Simulation summary

- CrC4 [P4/mnc]: DFT-r2SCAN unit-cell volume 96.35 Å³, number of atoms in the cell 10
- FeCo3Pt2 [#10]: DFT-r2SCAN unit-cell volume (Z = 1) 76.48 Å³
- La2SnS5 [#55]: DFT-r2SCAN unit-cell volume (16 atoms) 364.5 Å³
- FePtNi10 [#12]: HISS unit-cell volume (Z = 2) 282.3 Å³
- Sc2WB6 [P6/mmm]: DFT-PBEsol unit-cell volume (Z = 1) 82.19 Å³
- KBiHf2O6 [#38]: RPBE unit-cell volume (Z = 2) 297.0 Å³
- UReB4 [#55]: DFT-r2SCAN unit-cell volume 247.7 Å³, number of atoms in the cell 24
- AlIn3N4 [#156]: MACE-MPA-0 (machine-learned potential) unit-cell volume 117.9 Å³, number of formula units Z 1
- ReRu [#166]: PET-OMat-S (machine-learned potential) unit-cell volume (hexagonal axes, Z = 3) 86.82 Å³
- Ga2Al2AsSb3 [#160]: DFT (LDA) unit-cell volume (hexagonal axes) 637.7 Å³, number of atoms in the cell 24
- Nb3SnC [#63]: DFT-PBEsol unit-cell volume 317.8 Å³, number of formula units Z 4
- TiSi3O8 [#10]: DFT-PBE unit-cell volume (12 atoms) 104.2 Å³
- GeSi3 [#8]: GFN1-xTB (tight binding) unit-cell volume 540.4 Å³, number of atoms in the cell 24
- B5N3P2 [#44]: GFN1-xTB (tight binding) unit-cell volume 162.1 Å³, number of formula units Z 2, volume per atom 8.107 Å³
- Mg2ZrSn(SO4)6 [R3]: r2SCANh unit-cell volume (hexagonal axes, Z = 3) 1405 Å³, volume per atom 13.77 Å³
- Sb4Te4SeS [#10]: MACE-MPA-0+D3(BJ) (machine-learned potential) unit-cell volume (10 atoms) 294.9 Å³
- TaSbO5 [#6]: MACE-MPA-0 (machine-learned potential) (remark: doubtful) unit-cell volume 99.66 Å³, number of formula units Z 1
- ZrAg2Ga [Fm-3m]: MACE-MPA-0 (machine-learned potential) unit-cell volume (Z = 4) 290.0 Å³, volume per atom 18.13 Å³
- Hf4O [#221]: TM unit-cell volume (5 atoms) 89.09 Å³, volume per atom 17.82 Å³
- TiOCl [Pmmn]: DFT-PBEsol unit-cell volume 101.6 Å³, number of formula units Z 2, volume per atom 16.94 Å³
- CaTi2Ir2 [#139]: DFT-HSE06 unit-cell volume 192.7 Å³, number of formula units Z 2
- Bi (bismuth) [#194]: DFT (LDA) unit-cell volume (2 atoms) 58.69 Å³, volume per atom 29.35 Å³
- In4N2S3 [#12]: r2SCAN+rVV10 unit-cell volume 343.8 Å³, number of atoms in the cell 18
- Ag2ZnSiTe4 [#82]: DFT-r2SCAN unit-cell volume 479.8 Å³, number of formula units Z 2